Calculated properties

r2SCAN+rVV10 gives amorphous In67Sn18Zn9Al6 oxide (remark: a learned potential made the glass) an average Born dynamical charge of aluminum of 2.83 e, an average Born dynamical charge of indium of 3.28 e, an average Born dynamical charge of oxygen of -2.13 e, an average Born dynamical charge of tin of 4.00 e and an average Born dynamical charge of zinc of 2.17 e.